Computed values

ThSr₃As₂Te₂ in #166 by HSE => computed Eg 1.30 eV
In₅RhLu in #123 by r²SCAN => highest Γ-point phonon frequency without LO–TO splitting 191 cm-1, wavenumber of the softest optical phonon 74 cm-1, frequency of Lu vibrating in phase with its periodic images 92 cm-1
NbBr₄ in #12 by GGA-PBE => computed Eg 0.96 eV
ordered Cs₁.₅Li₁.₅Sb₀.₅As₀.₅ in #160 by r²SCAN => volume 37.1 A^3/atom
ZnPb₃Si₅O₁₄ in #150 by HSE => computed Eg 4.31 eV
AlNa₂O₂ in #166 by GGA-PBEsol => formation energy -1.95 eV per atom
NbS₂F₂ in #2 by r2SCAN+D4 => formation energy -2.06 eV per atom
BiInAu in #129 by rSCAN => computed Eg 0.00 eV